Calculated properties

As2 F12 Zn1 [P-1] was studied in r2SCAN+rVV10, where its rms displacement along one axis at 298 K (Zn) equals 0.112 Å, its rms displacement along one axis at 298 K (As) equals 0.103 Å and its rms displacement along one axis at 298 K (F) equals 0.133 Å.

Within SCAN+rVV10, Al1 In4 P1 Sb4 [Imm2] is found to have a calculated band gap of 0.0 eV.

K2 O12 Ta1 Te3 [R-3m] was studied in r²SCAN, where its states at Fermi level with spin-orbit coupling equals 0.15 per eV per atom.

Within DFT-LDA, a neutral zirconium monovacancy in B1 ZrN (32 atoms per supercell) is found to have a density of states within about 0.4 eV of the Fermi level of 0.324 states/eV per atom.